DFT results

Calculations on a 2D sheet of BiSbTe3 (R3m) (number of layers: 2) with PBE+D3(BJ) yield a cleavage energy of 0.47 J/m2.